Crystal  Space group  System  Functional  Remark  Result
cubic Zr3Cu3C  Fd-3m  -  r2SCAN  -  interband part of Im ε(ω) at a photon energy of 3 eV 12; interband part of Im ε(ω) at a photon energy of 5 eV 7.4
Mg14InSn  P4/mmm  -  r2SCAN  metallic, and in good metals electrons carry most of the heat  K/μ 1.80; longitudinal wave speed c_L 5.29 km s⁻¹; transverse speed of sound 2.99 km s⁻¹; v_m 3.32 km s⁻¹; Debye temperature (Θ_D) 351 K; κ_L,min 0.79 W m⁻¹ K⁻¹
GaCl  C2/m  +2.4% shear strain between [100] and [010]  optPBE-vdW  -  calculated bandgap 0.33 eV
CoUS3  Pnma  -  r2SCAN  -  K/μ 2.01; longitudinal wave speed c_L 4.38 km s⁻¹; transverse speed of sound 2.39 km s⁻¹; v_m 2.67 km s⁻¹; Debye temperature (Θ_D) 303 K; κ_L,min 0.74 W m⁻¹ K⁻¹
In6N5As  P31m  -1.6% uniaxial strain along [11-20]  r2SCAN  -  atomic volume 17.2 Å³/atom
hexagonal InAl3Se4  P63mc  on the lattice of InAl3Te4  B1WC  -  E_onset (α = 10 μm⁻¹) 2.954 eV; reflectance R at λ = 589 nm 20.07 %; real part of the complex refractive index at 589 nm 2.619; extinction coefficient k at 589 nm 0.098; real part of the complex refractive index at 193 nm 1.705; extinction coefficient k at 193 nm 1.863
Zr2TaCu6  P6/mmm  -  r2SCAN  -  elastic stiffness constant C11 263 GPa; elastic stiffness constant C12 117 GPa; elastic stiffness constant C13 98.1 GPa; elastic stiffness constant C33 227 GPa; elastic stiffness constant C44 54.5 GPa
Ga3AlN4  P-43m  N on Al's site, in the growth that favours it most  r2SCAN with HSE06 band edges  -  defect formation energy of the +2 charge state for E_F at the valence band edge 6.11 eV; defect formation energy of the +1 charge state for E_F at the valence band edge 7.07 eV; defect formation energy of the 0 charge state for E_F at the valence band edge 9.36 eV; defect formation energy of the -1 charge state for E_F at the valence band edge 11.80 eV; defect formation energy of the -2 charge state for E_F at the valence band edge 15.90 eV
triclinic KPr(SO4)2 (010) surface  P-1  O-terminated, with O and K beneath  r2SCAN  -  vertical relaxation of surface oxygen (negative towards the centre of the slab) -0.10 Å
hexagonal EuAg2Al3  P6/mmm  -  r2SCAN  -  atomic volume 19.6 Å³/atom
rhombohedral Y2Mg3Cu  R-3m  -  r2SCAN  -  (ρλ)_max (worst transport axis) 18.1 ×10⁻¹⁶ Ω m²
orthorhombic Y3Ta3OsIr4PtSb6 (010) surface  Pmm2  -  r2SCAN  may be polar  surface energy per unit area 1.62 J/m²